First-principles data

Compound  Symmetry  Theory  Result
tetragonal LaFe2B2  I4/mmm, #139  r2SCAN  unscreened Drude plasma energy 2.78 eV; smallest principal value of unscreened ħω_p 2.46 eV; position of the lowest plasmon resonance 13.59 eV; αs (opaque sample) 49 %; T_vis of a 10 nm film 29 %; bandwidth of hyperbolic dispersion 0.00 eV
trigonal TlGaUBr6  P-31c, #163  r2SCAN+U  Tl 6s electron count per atom (filled states) 2.0; band center ε_6s − E_VBM of occupied Tl states -4.29 eV; Tl 6p electron count per atom (filled states) 0.7; Ga 4s electron count per atom (filled states) 2.0; band center ε_4s − E_VBM of occupied Ga states -3.05 eV; Ga 4p electron count per atom (filled states) 0.9